| Compound | Space group | Case | Method | Mean reaction energy for full H2 release [eV per molecule] | Total releasable H2 content by weight [%] |
|---|---|---|---|---|---|
| monoclinic Ba2Mg3H10 | C2/m, no. 12 | - | DFT-r2SCAN | 1.32 | 2.82 |
| cubic Lu(BH4)3 | Fm-3c, no. 226 | species: H2, floor: H2 0.35 | DFT-r2SCAN | 0.41 | 5.51 |